Simulation summary

Electrons in the conduction band of Cd2SnGeP4 in I-4 was studied in HSE06 with spin–orbit coupling, where its Seebeck coefficient at 300 K (doping 1e+18 per cm³) equals -208 μV/K, its Seebeck coefficient at 300 K (doping 1e+19 per cm³) equals -69 μV/K and its Seebeck coefficient at 300 K (doping 1e+20 per cm³) equals -32 μV/K.

WPt2Co in Cmcm (P = 6 GPa) was studied in PBEsol, where its density of states within about 0.2 eV of the Fermi level equals 0.892 states/eV per atom, its spin polarisation near the Fermi level equals -31.65 %, its largest spin moment on one atom equals 0.380 μB, its magnetocrystalline anisotropy (positive for an easy axis) equals -0.057 meV/atom, its magnetocrystalline anisotropy per volume (positive for an easy axis) equals -0.668 MJ/m³ and its orbital moment of the most magnetic element equals 0.012 μB.

MnFeS3 in P21/m was studied in r²SCAN, where its energy of formation equals -0.65 eV per atom.

Within r²SCAN+rVV10, the 2D heterostructure MoSi2N4/GaS is found to have a binding energy of 16.5 meV/Å², a spacing of 3.33 Å and an interface dipole of -0.0711 eV.

MnPt(001)/CuBr(100) was studied in r²SCAN+rVV10 with HSE06 band edges (remark: this method failed a lab check: a barrier's change between two metals on one substrate), where its electron barrier equals 1.33 eV and its hole barrier equals 0.861 eV.

F_O in scheelite-type barium molybdate (defect formation energy minimized over growth conditions) was studied in r²SCAN with HSE06 band edges, where its formation energy with Fermi level in mid gap equals 0.39 eV.

Within r²SCAN, BaAuGa2Ge in I4mm is found to have a quadrupole coupling size (Ga) of 21.2 MHz, a highest NQR line (Ga) of 11.6 MHz, a field gradient Vzz (Ge) of -1.38 ×10²¹ V/m², a field gradient's asymmetry (Ge) of 0.00, a quadrupole coupling size (Ge) of 6.56 MHz and a highest NQR line (Ge) of 1.09 MHz.

MgRu6P4 in P-6m2 was studied in r²SCAN, where its plasma frequency equals 3.32 eV, its rms Fermi velocity equals 3.86 ×10⁵ m/s, its resistivity times mean free path equals 17.8 ×10⁻¹⁶ Ω m², its lowest plasma frequency equals 2.75 eV, its highest plasma frequency equals 4.23 eV and its resistivity times mean free path along best axis equals 10.7 ×10⁻¹⁶ Ω m².

N2TeSe2 in C2/m was studied in r²SCAN+rVV10 (remark: without LO-TO splitting), where its top optical phonon equals 2397 cm⁻¹.

Within r²SCAN+rVV10, the (110) surface of La3ZnO in Imma is found to have a surface energy of 1.10 J/m².

Within r²SCAN, InZr3S6 in P-31m is found to have a volume of 27.0 Å³ per atom.

YMn5Al7 in Cm was studied in r²SCAN, where its elastic constant (C11) equals 194 GPa, its elastic constant (C12) equals 25.0 GPa, its elastic constant (C13) equals 52.6 GPa, its elastic constant (C22) equals 209 GPa, its elastic constant (C23) equals 30.9 GPa and its elastic constant (C33) equals 173 GPa.

Within r²SCAN+rVV10, CsNdS2 in P63/mmc is found to have a field gradient Vzz (Cs) of -15.5 ×10²¹ V/m², a field gradient's asymmetry (Cs) of 0.00, a quadrupole coupling size (Cs) of 1.29 MHz, a highest NQR line (Cs) of 0.276 MHz, a field gradient Vzz (S) of 0.016 ×10²¹ V/m² and a field gradient's asymmetry (S) of 0.00.

HgZn3Se4 in Pmn21 (T/K = 300) was studied in r²SCAN+rVV10, where its lattice thermal conductivity equals 2.6 W/(m K), its isotopically pure lattice thermal conductivity equals 2.6 W/(m K), its lattice thermal conductivity in 100 nm grains equals 1.5 W/(m K), its lattice thermal diffusivity equals 1.6 mm²/s, its isochoric heat capacity equals 1.65 MJ/(m³ K) and its heat capacity weighted anharmonic linewidth percent of frequency equals 2.4.

aluminium niobate in I-4m2 was studied in MACE-MPA-0 (machine-learned potential), where its volume equals 12.0 Å³ per atom.

Sr3TaO6 in P21/c was studied in r²SCAN (remark: In frozen waves, with the same functional and other k-points, the mode nearest to the one at 160i cm⁻¹ lies at 142i, so that frequency is doubtful; In frozen waves, with the same functional and other k-points, the mode nearest to the one at 105i cm⁻¹ lies at 121i, so that frequency is doubtful; In frozen waves, with the same functional and other k-points, the mode nearest to the one at 100i cm⁻¹ lies at 85i, so that frequency is doubtful), where its bulk modulus equals 106 GPa.

A thin (10-11)-oriented layer of MgSnP (around 8 Å in thickness, indices relative to the ordered structure's axes, outermost Sn exchanged for Si) was studied in LDA, where its density of states within about 0.2 eV of the Fermi level equals 0.489 states/eV per atom.

Within r²SCAN+rVV10, In3Se4 in R-3m is found to have a mean on site force constant (In) of 93 N/m and a mean on site force constant (Se) of 90 N/m.

MgNiRhGa in F-43m was studied in r²SCAN, where its colour CIELAB (L*) equals 77, its colour CIELAB (a*) equals 1, its colour CIELAB (b*) equals 5 and its colour CIELAB (C*) equals 5.

Within r²SCAN, Nb4ZnC2As in P-6m2 (+1.5% biaxial (0001) strain at constant perpendicular cell length) is found to have a density of states within about 0.2 eV of the Fermi level of 0.335 states/eV per atom, an energy relative to the unstrained cell of 8.270 meV/atom and a mean in-plane stress, positive in tension of 6.006 GPa.

Y2ZnIn in P4/mmm was studied in MACE-MPA-0 (machine-learned potential), where its shear modulus (Hill average) equals 28.44 GPa, its Young's modulus (Hill average) equals 73.37 GPa, its elastic constant C11 equals 82.48 GPa, its elastic constant C12 equals 42.93 GPa, its elastic constant C13 equals 48.87 GPa and its elastic constant C33 equals 77.32 GPa.

Within r²SCAN, Ca3SnF2 in Cmcm is found to have an energy above hull of 8 meV/atom, a cohesive energy of 4.38 eV/atom, a density of 3.35 g/cm³ and a formation energy with spin-orbit coupling of -2.497 eV/atom.

Within r²SCAN, Y2Pd2In in Cmmm is found to have an interband ε2 (3 eV) of 12 and an interband ε2 (5 eV) of 7.1.

Within r²SCAN+rVV10, antimony tritelluride in P-3m1 is found to have a layer ionisation energy of 5.10 eV, a layer electron affinity of 4.20 eV, a layer thickness between outermost nuclei of 7.37 Å, a layer strain when freed of 0.0 %, a layer spacing in the crystal of 10.58 Å and a shortest contact between layers of 4.04 Å.